orthorhombic Sc3CoC4 (space group Immm) by r²SCAN → unit cell volume 177.6 Å³, number of formula units Z 2
orthorhombic Mg2NiGa3 (space group Pmm2) by PET-OMat-S (machine-learned potential) → volume of the unit cell (Z = 1) 102.6 Å³
monoclinic Mn2Co5Ir13 (space group Cm) by r²SCAN → unit cell volume 538.4 Å³, number of formula units Z 2
orthorhombic Y3Pt (space group Pnma) by r²SCAN → unit cell volume (16 atoms) 448.5 Å³
tetragonal RbCoSe2 (space group I-4m2) by LDA → unit cell volume 188.2 Å³, number of atoms in the cell 8, volume per atom 23.52 Å³
monoclinic PrEuTiO4 (space group P2_1/c) by r2SCAN+U → cell volume V (Z = 4) 394.2 Å³
rhombohedral sodium bismuth disulfide (space group R-3m) by PBEsol → cell volume (hexagonal axes, Z = 3) 281.2 Å³
monoclinic Na6LiAgS4 (space group C2/m) by PBEsol → volume of the unit cell 547.5 Å³, number of formula units Z 2
Ag2Cu5 (space group I4/mmm) by PBEsol → volume of the unit cell 180.4 Å³, number of atoms in the cell 14, volume per atom 12.88 Å³
PbCo2TiO6 (space group R3) by PBEsol → unit cell volume (hexagonal axes) 316.5 Å³, number of atoms in the cell 30, volume per atom 10.55 Å³
monoclinic Pt10InSn (space group C2/m) by r2SCAN-L → unit cell volume 392.2 Å³, number of atoms in the cell 24
Zr4Te3Se5 (space group Cm) by rVV10 → unit cell volume 679.1 Å³, number of formula units Z 2
orthorhombic Ba2Co3P4 (space group Ibam) by PBE → unit cell volume (36 atoms) 776.5 Å³
tetragonal SrLa2Au (space group P4mm) by PBEsol+D3(BJ) → unit cell volume 119.2 Å³, number of formula units Z 1
Mg2InBi2 (space group P21/m) by r2SCAN+rVV10 → volume of the unit cell 276.6 Å³, number of atoms in the cell 10
ScGa3N4 (space group P3m1) by HSE06 → cell volume 92.64 Å³, number of formula units Z 1, volume per atom 11.58 Å³